* Si2N2O(110)/NiSi(001) stack: r2SCAN+rVV10 (remark: an idealized interface; this method failed its lab check) reciprocal of the frozen-ion interface capacitance per unit area 0.0 m²/F, clamped-ion EOT penalty 0.0 Å
* SiO2 on Si0.75Ge0.25(001): r2SCAN+rVV10 (remark: an idealized interface; not checked against measurements) reciprocal of the frozen-ion interface capacitance per unit area 4.8 m²/F, clamped-ion EOT penalty 1.6 Å
* cubic C(110)/NiAl(110) stack: r2SCAN+rVV10 (remark: an idealized interface; this method failed its lab check) reciprocal of the frozen-ion interface capacitance per unit area -3.9 m²/F, clamped-ion EOT penalty -1.3 Å
* CaF2(110)/Ta(110) stack: r2SCAN+rVV10 (remark: an idealized interface; this method failed its lab check) reciprocal of the frozen-ion interface capacitance per unit area -0.2 m²/F, clamped-ion EOT penalty -0.1 Å